DFT results

crystal & space group & functional & remark & result \\
\hline
BaY$_{2}$FeO$_{5}$ & #127 & PBE+U & another spin order may be lower & magnetic moment 4.00 μB per formula unit \\
MgFe$_{3}$P$_{2}$ & #12 & r²SCAN & - & total magnetic moment 0.09 μB/formula unit \\
LaBiFe2O6 & R32 & BEEF-vdW & another spin order may be lower & magnetic moment 7.57 μB per formula unit \\
Na$_{3}$PrO$_{3}$ & #194 & r²SCAN & 4f moments left out & magnetic moment 0.00 μB per formula unit \\
YBe$_{4}$AlO$_{7}$ & #216 & GGA-PBE & - & total spin moment 0.00 μB per formula unit \\
Cd$_{2}$ZnGa$_{3}$As$_{3}$S$_{3}$ & #25 & HSE & - & total magnetic moment per formula unit 0.00 μB \\
Y$_{2}$IrAlH$_{12}$ & #160 & r2SCANh & - & magnetic moment 0.00 μB/formula unit \\
MnAsO$_{4}$F & #62 & r²SCAN & another spin order may be lower & total spin moment 3.00 μB per formula unit \\
chalcopyrite cadmium tin arsenide & - & r2SCAN+rVV10 & - & M$_{tot}$ 0.00 μB per formula unit \\
CeMgAg & #189 & r²SCAN & - & total spin moment 1.5 μB/formula unit \\
TiV$_{6}$Os & #200 & r²SCAN & - & M$_{tot}$ 0.00 μB per formula unit \\
ScV$_{2}$Ge & #47 & r²SCAN & - & M$_{tot}$ 0.13 μB per formula unit \\
LiScSn & F-43m & GGA-PBE & - & total spin moment per formula unit 0.00 μB \\
TiNb$_{3}$V$_{7}$Mo & #8 & r²SCAN & - & M$_{tot}$ per f.u. 0.00 Bohr magnetons \\
Cu2GaMnSe4 & I-42m & MS-PBEl & - & total spin moment 4.0 μB per formula unit \\
GaAl$_{6}$Sb$_{7}$ & #146 & r²SCAN & - & net magnetic moment 0.00 μB/formula unit \\